| compound | space group | experimental value | functional | constant-volume heat capacity at 50 K [J/(mol K)] | constant-volume heat capacity at 100 K [J/(mol K)] | constant-volume heat capacity at 200 K [J/(mol K)] | constant-volume heat capacity at 298 K [J/(mol K)] | constant-volume heat capacity at 600 K [J/(mol K)] | constant-volume heat capacity at 1000 K [J/(mol K)] |
|---|---|---|---|---|---|---|---|---|---|
| La3In2Ga3O12 | Ia-3d, #230 | - | r²SCAN | 62 | 170 | 322 | 396 | 468 | 488 |
| B2AsP | P-4m2, #115 | - | r²SCAN | 3.6 | 18.0 | 44.0 | 63.2 | 87.2 | 94.8 |
| ZnO | P63mc, #186 | ZnO (zincite, P63mc): heat capacity 40.25 J/(mol K) (298 K) | r²SCAN | 8.0 | 18.2 | 32.2 | 39.8 | 47.0 | 48.8 |
| CuCr3O8 | C2/m, #12 | - | r²SCAN+U | 30 | 89 | 172 | 217 | 271 | 288 |
| YOS | Cmce, #64 | - | r²SCAN | 10.2 | 30.3 | 53.4 | 63.0 | 71.4 | 73.5 |
| CrV3Se6 | P-1, #2 | - | r²SCAN | 72 | 160 | 220 | 235 | 246 | 248 |
| arsenopyrite-type RuSbTe | P21/c | - | r²SCAN | 19.2 | 47.4 | 66.0 | 70.5 | 73.8 | 74.4 |
| Ba2TmInSe5 | Cmc21, #36 | - | r²SCAN+rVV10 | 104.4 | 174.6 | 209.7 | 217.8 | 222.3 | 224.1 |
| γ-P3N5 | Imm2 | P3N5 (monoclinic): heat capacity 149 J/(mol K) (298.15 K) | r²SCAN | 3.2 | 18.4 | 63.2 | 100.8 | 160.0 | 183.2 |
| RaZnAsF | P4/nmm, #129 | - | r²SCAN | 38.8 | 71.2 | 90.4 | 95.2 | 98.8 | 99.2 |
| BaNbVO6 | P3, #143 | - | r²SCAN | 36.9 | 78.3 | 135.0 | 168.3 | 206.1 | 217.8 |
| La5CuBi3 | P63/mcm, #193 | - | r²SCAN+rVV10 | 140.4 | 197.1 | 216.9 | 221.4 | 224.1 | 224.1 |
| SnSbF5 | Cc, #9 | - | r²SCAN | 51.1 | 96.6 | 140.0 | 156.1 | 169.4 | 172.9 |
| ScIn3S6 | R3, #146 | - | r²SCAN | 62 | 139 | 208 | 229 | 244 | 247 |
| Cs3Ta(O2)4 | I-42m, #121 | - | r²SCAN | 92 | 145 | 208 | 241 | 280 | 292 |
| ZnCrRhO4 | Imma, #74 | - | r²SCAN+U | 11.9 | 41.3 | 95.2 | 127.4 | 160.3 | 169.4 |
| GdCo3B2 | P6/mmm, #191 | - | r²SCAN | 19.2 | 56.4 | 101.4 | 122.4 | 141.6 | 146.4 |
| PbMnO(BO3) | Pnma, #62 | - | r²SCAN+U | 25.9 | 56.0 | 96.6 | 121.1 | 153.3 | 165.9 |
| wolframite InTaO4 | - | - | r²SCAN | 17.4 | 46.8 | 89.4 | 112.8 | 138.0 | 145.2 |
| Sr2CaO3 | P-3m1, #164 | - | r²SCAN | 21.0 | 66.0 | 115.2 | 132.0 | 144.6 | 147.6 |
| NaPO3NH3 | P63, #173 | - | r²SCAN | 16.2 | 48.6 | 88.2 | 113.4 | 158.4 | 186.3 |
| CuBF4 | P21/c, #14 | - | r²SCAN | 34.8 | 59.4 | 88.8 | 106.8 | 133.2 | 142.8 |
| Co3V2O8 | Cmc21, #36 | - | r²SCAN+U | 27 | 96 | 194 | 243 | 298 | 313 |
| ZrOSe | P213 | - | r²SCAN | 12.0 | 33.6 | 55.8 | 64.5 | 72.0 | 73.8 |
| Y2ZrO5 | Pnma, #62 | - | r²SCAN | 16.0 | 57.6 | 124.0 | 156.8 | 187.2 | 194.4 |
| Al2TiBr8 | Pnnm, #58 | - | r²SCAN+U+rVV10 | 125 | 189 | 239 | 255 | 270 | 273 |
| HoNiBi | F-43m | - | r²SCAN | 30.9 | 57.3 | 69.9 | 72.6 | 74.1 | 74.7 |
| Ga2O(PO4) | P-1, #2 | - | r²SCAN | 17.6 | 52.0 | 104.0 | 135.2 | 175.2 | 189.6 |
| LiNdP4N8 | Pnma, #62 | - | r²SCAN | 18 | 57 | 137 | 199 | 290 | 325 |
| La3WO6(BO3) | P63, #173 | - | r²SCAN | 52 | 122 | 210 | 259 | 316 | 336 |
| PdGeO4 | C2/m | - | r²SCAN+rVV10 | 10.2 | 29.4 | 73.2 | 103.2 | 135.0 | 144.0 |
| Ba2LaSbO6 | C2/m | - | r²SCAN | 58 | 115 | 178 | 208 | 237 | 245 |